Q: What does r2SCAN give for stannite Cu$_2$ZnGeSe$_4$ (I-42m)?
A: The volume of the unit cell (Z = 2) is 348.3 Å³.

Task: estimate the r2SCAN+rVV10 result for tetragonal Zn$_3$BeSe$_4$ (P-4m2).
Answer: volume of the unit cell (8 atoms) 168.2 Å³

Q: What does PET-OMat-S (machine-learned potential) give for Fe4Ag3Pt2 (Imm2)?
A: The volume of the unit cell is 266.3 Å³, the number of formula units Z is 2 and the volume per atom is 14.79 Å³.

Q: What does r2SCAN+D3(BJ) give for monoclinic Sb$_4$Se$_4$I$_3$Cl (Cm)?
A: The volume of the unit cell is 769.8 Å³, the number of formula units Z is 2 and the volume per atom is 32.07 Å³.

Q: What does PET-OMAD-S (machine-learned potential) give for Ba2Au3Ga (Pmm2)?
A: The volume of the unit cell is 163.6 Å³ and the number of atoms in the cell is 6.

Q: What does EAM (force field) give for tetragonal Ta$_2$Co (I4/mcm)?
A: The volume of the unit cell (Z = 4) is 188.8 Å³.

Task: estimate the r2SCAN result for CrUSe3 (Pnma).
Answer: volume of the unit cell 454.6 Å³ and number of atoms in the cell 20

Q: What does PBEsol give for hexagonal NiCuAl$_2$ (P-6m2)?
A: The volume of the unit cell is 50.83 Å³ and the number of atoms in the cell is 4.

Q: What does r2SCAN give for C49 TiSi$_2$ (Cmcm)?
A: The volume of the unit cell is 170.2 Å³ and the number of formula units Z is 4.

Q: What does PET-OMAD-S (machine-learned potential) give for monoclinic Ca$_6$S$_5$Se (C2/m)?
A: The volume of the unit cell (24 atoms) is 547.2 Å³ and the volume per atom is 22.80 Å³.

Q: What does r2SCAN+rVV10 give for tetragonal Ti$_3$MoNi$_2$ (P4/mmm)?
A: The volume of the unit cell (Z = 1) is 84.20 Å³ and the volume per atom is 14.03 Å³.

Q: What does r2SCAN give for rhombohedral Eu$_5$Al$_9$ (R-3m)?
A: The volume of the unit cell (hexagonal axes, Z = 3) is 972.7 Å³.

Task: estimate the PET-OMat-S (machine-learned potential) result for cubic Sc$_4$Hf$_4$Co$_3$IrCu$_4$ (P-43m).
Answer: volume of the unit cell 263.1 Å³ and number of formula units Z 1

Task: estimate the PET-OMAD-S (machine-learned potential) result for B1 ZrC.
Answer: volume of the unit cell 101.7 Å³ and number of formula units Z 4

Task: estimate the r2SCAN0 result for orthorhombic LiSrCl$_3$ (Cmcm).
Answer: volume of the unit cell 447.6 Å³ and number of atoms in the cell 20

Task: estimate the r2SCAN result for monoclinic Sr$_2$LaSbO$_6$ (P2$_1$/c).
Answer: volume of the unit cell 302.0 Å³ and number of atoms in the cell 20